DFT results

Task: estimate the r²SCAN result for LuAuSi (F-43m).
Answer: cell volume V 253.0 Å³, number of atoms in the cell 12 and volume per atom 21.08 Å³

Q: What does PBEsol give for InAg2Sb (P4/mmm)?
A: The unit cell volume (Z = 1) is 91.50 Å³.

Q: What does r²SCAN give for CaCu2Si2 (I4/mmm)?
A: The cell volume V is 160.2 Å³ and the number of formula units Z is 2.

Task: estimate the r²SCAN result for Ti2NbB6 (P6/mmm).
Answer: unit cell volume 78.84 Å³ and number of formula units Z 1

Q: What does r2SCAN+rVV10 give for SbAsO4 (C2/c)?
A: The unit cell volume is 294.7 Å³ and the number of atoms in the cell is 24.

Q: What does PET-OMat-S (machine-learned potential) give for CrMoNi8 (P4/m)?
A: The cell volume is 112.1 Å³ and the number of atoms in the cell is 10.

Q: What does LDA give for ZrRhAs (F-43m)?
A: The volume of the conventional unit cell is 215.4 Å³ and the number of formula units Z is 4.

Task: estimate the LAK result for aluminium antimonide (F-43m).
Answer: unit cell volume 246.1 Å³, number of formula units Z 4 and volume per atom 30.77 Å³

Q: What does SOGGA give for TiNbGe (P4/nmm)?
A: The unit-cell volume is 95.08 Å³ and the number of atoms in the cell is 6.

Task: estimate the PET-OMat-S (machine-learned potential) result for Pt2Pd3Cu (P4/mmm).
Answer: cell volume V 88.72 Å³, number of formula units Z 1 and volume per atom 14.79 Å³

Q: What does MACE-MPA-0 (machine-learned potential) give for Sc4PtInAlGa (R3m)?
A: The volume of the conventional unit cell (hexagonal axes) is 476.5 Å³ and the number of formula units Z is 3.

Task: estimate the r²SCAN result for TaMoNi6 (Pmm2).
Answer: unit cell volume 94.08 Å³ and number of formula units Z 1

Task: estimate the MS-B86bl result for Y2CrN (R-3m).
Answer: unit cell volume (hexagonal axes, 12 atoms) 248.1 Å³

Task: estimate the r²SCAN result for ordered BaHf0.5Ti0.5O3 (Pmm2).
Answer: volume of the unit cell 138.3 Å³ and number of atoms in the cell 10

Task: estimate the SevenNet-0 (machine-learned potential) result for Cd3Ga2O6 (R3m).
Answer: volume of the conventional unit cell (hexagonal axes, Z = 3) 456.4 Å³

Task: estimate the HSE06+D3 result for ZrSnO3 (R-3).
Answer: unit cell volume (hexagonal axes) 498.3 Å³ and number of atoms in the cell 30

Q: What does PBE give for HfNiSi (F-43m)?
A: The volume of the conventional unit cell is 194.6 Å³ and the number of formula units Z is 4.

Task: estimate the rev-vdW-DF2 result for In2AlTeSe2 (Cm).
Answer: cell volume (24 atoms) 726.2 Å³

Q: What does MACE-MPA-0 (machine-learned potential) give for RbKSb2S4 (C2)?
A: The volume of the unit cell is 530.8 Å³ and the number of formula units Z is 2.

Task: estimate the r2SCAN+D4 result for P4O6S2 (C2/c).
Answer: unit cell volume 820.8 Å³, number of formula units Z 4 and volume per atom 17.10 Å³

Q: What does r2SCAN+rVV10 give for NaLaIn2Cl6 (R3)?
A: The unit cell volume (hexagonal axes, Z = 3) is 910.8 Å³ and the volume per atom is 30.36 Å³.

Task: estimate the PBEsol result for manganous oxide (P4_2/mmc) (remark: not the ground state).
Answer: unit cell volume (4 atoms) 43.09 Å³

Q: What does vdW-DF3-opt1 give for Hf2Zn (I4/mmm)?
A: The cell volume V (6 atoms) is 114.1 Å³ and the volume per atom is 19.02 Å³.

Q: What does r²SCAN give for HfZrNi4Si4 (P4/mmm)?
A: The conventional cell volume is 134.6 Å³ and the number of formula units Z is 1.